DFT results

r2SCAN+rVV10 gives A15 V3Si in Pm-3n a unit-cell volume of 101.7 Å³ and a number of atoms in the cell of 8. DFT-PBEsol gives FeCoSi in Pnma a unit-cell volume of 125.7 Å³ and a number of formula units Z of 4. DFT (LDA) gives IrAsTe in Pmn21 a unit-cell volume (6 atoms) of 120.9 Å³ and a volume per atom of 20.16 Å³. DFT-PBE predicts that Nb3VC3Si in P3m1 has a unit-cell volume (Z = 2) of 192.7 Å³ and a volume per atom of 12.04 Å³. PET-OMat-S+D3(BJ) (machine-learned potential) gives C6H6BrN in P21/m a unit-cell volume of 317.1 Å³ and a number of atoms in the cell of 28. DFT-HSE06 gives Tl2TeO3 in P63 a unit-cell volume of 310.8 Å³ and a number of formula units Z of 2. DFT-r2SCAN predicts that Ga4P3F3 in Cm has a unit-cell volume (20 atoms) of 340.3 Å³ and a volume per atom of 17.02 Å³. DFT-HSE06 gives Sm2(CN2)3 in R-3c a unit-cell volume (hexagonal axes) of 1156 Å³ and a number of formula units Z of 6.